r²SCAN predicts that CuMg2Y2 (Ibam, orthorhombic) has a bulk elastic modulus of 48 GPa.